Simulation summary

- rhombohedral Ge4S7Se (space group R3m, #160): PBE volume of the unit cell (hexagonal axes) 743.2 Å³, number of formula units Z 3
- monoclinic Co8S9Cl60 (space group P2, #3): r2SCAN conventional cell volume 1863 Å³, number of atoms in the cell 77
- tetragonal HgZr4Hf (space group P4/mmm, #123): r2SCAN unit-cell volume (6 atoms) 135.2 Å³
- monoclinic strontium hafnium sulfide (space group C2/m, #12): r²SCAN+rVV10 unit cell volume (Z = 4) 482.8 Å³